Simulation summary

According to r²SCAN+rVV10, amorphous La–Hf–Al–O (15 at.% La, 12.4 at.% Hf, 10.1 at.% Al and 62.5 at.% O) (remark: a learned potential made the glass) has a mean Born charge (Al) of 2.80 e, a mean Born charge (Hf) of 4.69 e, a mean Born charge (La) of 4.12 e and a mean Born charge (O) of -2.37 e. At the r²SCAN+rVV10 level, amorphous Zn42Sn31Ga22In5 oxide (remark: a learned potential made the glass) shows a mean Born charge (Ga) of 2.99 e, a mean Born charge (In) of 3.28 e, a mean Born charge (O) of -2.06 e, a mean Born charge (Sn) of 3.97 e and a mean Born charge (Zn) of 2.19 e. According to r²SCAN+rVV10, amorphous Hf66Al23Mg11 oxide (remark: a learned potential made the glass) has a mean Born charge (Al) of 3.02 e, a mean Born charge (Hf) of 4.82 e, a mean Born charge (Mg) of 2.16 e and a mean Born charge (O) of -2.32 e. At the r²SCAN+rVV10 level, amorphous Ta–Si–Hf–O (13.7 at.% Ta, 9.6 at.% Si, 7.8 at.% Hf and 68.9 at.% O) (remark: a learned potential made the glass) shows a mean Born charge (Hf) of 4.95 e, a mean Born charge (O) of -2.20 e, a mean Born charge (Si) of 3.78 e and a mean Born charge (Ta) of 5.66 e. According to r²SCAN+rVV10, amorphous Hf–Sc–Zr–Si–O (20.2 at.% Hf, 5.8 at.% Sc, 5.1 at.% Zr, 3.1 at.% Si and 65.7 at.% O) (remark: a learned potential made the glass) has a mean Born charge (Hf) of 4.95 e, a mean Born charge (O) of -2.43 e, a mean Born charge (Sc) of 3.77 e, a mean Born charge (Si) of 3.56 e and a mean Born charge (Zr) of 5.01 e. At the r²SCAN+rVV10 level, amorphous Al–Si–Mg–P–O (15.4 at.% Al, 11.5 at.% Si, 8.8 at.% Mg, 2.7 at.% P and 61.6 at.% O) (remark: a learned potential made the glass) shows a mean Born charge (Al) of 2.73 e, a mean Born charge (Mg) of 2.07 e, a mean Born charge (O) of -1.71 e, a mean Born charge (P) of 3.43 e and a mean Born charge (Si) of 3.11 e. According to r²SCAN+rVV10, amorphous Hf50La39Zr11 oxynitride with 13% N (remark: a learned potential made the glass) has a mean Born charge (Hf) of 4.73 e, a mean Born charge (La) of 4.24 e, a mean Born charge (N) of -3.16 e, a mean Born charge (O) of -2.62 e and a mean Born charge (Zr) of 4.82 e. According to r²SCAN+rVV10, amorphous Si46Te31S23 (remark: a learned potential made the glass) has a mean Born charge (S) of -1.68 e, a mean Born charge (Si) of 1.41 e and a mean Born charge (Te) of -0.85 e. At the r²SCAN+rVV10 level, amorphous Zn–Ga–In–Al–O (14.1 at.% Zn, 12.8 at.% Ga, 9.9 at.% In, 6 at.% Al and 57.2 at.% O) (remark: a learned potential made the glass) shows a mean Born charge (Al) of 2.73 e, a mean Born charge (Ga) of 2.83 e, a mean Born charge (In) of 3.17 e, a mean Born charge (O) of -2.00 e and a mean Born charge (Zn) of 2.12 e. At the r²SCAN+rVV10 level, amorphous GeSe (atomic ratio Ge:Se = 11:89) (remark: a learned potential made the glass) shows a mean Born charge (Ge) of 2.35 e and a mean Born charge (Se) of -0.29 e. According to r²SCAN+rVV10, amorphous Si59Sr33Ca8 oxide (remark: a learned potential made the glass) has a mean Born charge (Ca) of 2.34 e, a mean Born charge (O) of -1.75 e, a mean Born charge (Si) of 3.05 e and a mean Born charge (Sr) of 2.43 e. According to r²SCAN+rVV10, amorphous Sn–Zn–O (27.8 at.% Sn, 8.3 at.% Zn and 63.9 at.% O) (remark: a learned potential made the glass) has a mean Born charge (O) of -2.07 e, a mean Born charge (Sn) of 4.08 e and a mean Born charge (Zn) of 2.25 e. According to r²SCAN+rVV10, amorphous Si73Al17Ge10 oxide (remark: a learned potential made the glass; the cells have voids) has a mean Born charge (Al) of 2.64 e, a mean Born charge (Ge) of 3.10 e, a mean Born charge (O) of -1.62 e and a mean Born charge (Si) of 3.21 e. At the r²SCAN+rVV10 level, amorphous GeS (atomic ratio Ge:S = 47:53) (remark: a learned potential made the glass) shows a mean Born charge (Ge) of 2.28 e and a mean Born charge (S) of -2.02 e. At the r²SCAN+rVV10 level, amorphous Al–Hf–O–N (20.8 at.% Al, 17.7 at.% Hf, 51 at.% O and 10.4 at.% N) (remark: a learned potential made the glass) shows a mean Born charge (Al) of 2.87 e, a mean Born charge (Hf) of 4.63 e, a mean Born charge (N) of -2.63 e and a mean Born charge (O) of -2.25 e. At the r²SCAN+rVV10 level, amorphous Si–La–Zr–O (24.3 at.% Si, 8.7 at.% La, 1.7 at.% Zr and 65.2 at.% O) (remark: a learned potential made the glass) shows a mean Born charge (La) of 3.93 e, a mean Born charge (O) of -1.87 e, a mean Born charge (Si) of 3.29 e and a mean Born charge (Zr) of 4.60 e. At the r²SCAN+rVV10 level, amorphous Si–B–O–N (29.3 at.% Si, 7.8 at.% B, 47.8 at.% O and 15.1 at.% N) (remark: a learned potential made the glass; the cells have voids) shows a mean Born charge (B) of 2.03 e, a mean Born charge (N) of -1.94 e, a mean Born charge (O) of -1.68 e and a mean Born charge (Si) of 3.19 e. At the r²SCAN+rVV10 level, amorphous AsSe (atomic ratio As:Se = 36:64) (remark: a learned potential made the glass) shows a mean Born charge (As) of 1.67 e and a mean Born charge (Se) of -0.94 e. According to r²SCAN+rVV10, amorphous Si70Zn30 oxide (remark: a learned potential made the glass) has a mean Born charge (O) of -1.65 e, a mean Born charge (Si) of 3.19 e and a mean Born charge (Zn) of 1.96 e. According to r²SCAN+rVV10, amorphous Sb37Te63 (remark: a learned potential made the glass) has a mean Born charge (Sb) of 3.60 e and a mean Born charge (Te) of -2.09 e. At the r²SCAN+rVV10 level, amorphous Sb35Se35Te30 (remark: a learned potential made the glass) shows a mean Born charge (Sb) of 3.50 e, a mean Born charge (Se) of -2.35 e and a mean Born charge (Te) of -1.32 e. According to r²SCAN+rVV10, amorphous Si–Ti–Zr–O (16.7 at.% Si, 8.3 at.% Ti, 8.3 at.% Zr and 66.7 at.% O) (remark: a learned potential made the glass) has a mean Born charge (O) of -2.04 e, a mean Born charge (Si) of 3.64 e, a mean Born charge (Ti) of 4.26 e and a mean Born charge (Zr) of 4.84 e. According to r²SCAN+rVV10, amorphous Si–B–O–N (35.1 at.% Si, 2.2 at.% B, 40.7 at.% O and 21.9 at.% N) (remark: a learned potential made the glass; the cells have voids) has a mean Born charge (B) of 2.03 e, a mean Born charge (N) of -2.08 e, a mean Born charge (O) of -1.76 e and a mean Born charge (Si) of 3.20 e. At the r²SCAN+rVV10 level, amorphous Al–Hf–La–O (17.5 at.% Al, 13.4 at.% Hf, 6.3 at.% La and 62.7 at.% O) (remark: a learned potential made the glass) shows a mean Born charge (Al) of 2.84 e, a mean Born charge (Hf) of 4.64 e, a mean Born charge (La) of 4.10 e and a mean Born charge (O) of -2.21 e. At the r²SCAN+rVV10 level, amorphous Si–Mg–O–N (37.2 at.% Si, 5.6 at.% Mg, 11.4 at.% O and 45.7 at.% N) (remark: a learned potential made the glass) shows a mean Born charge (Mg) of 2.10 e, a mean Born charge (N) of -2.37 e, a mean Born charge (O) of -2.00 e and a mean Born charge (Si) of 3.22 e.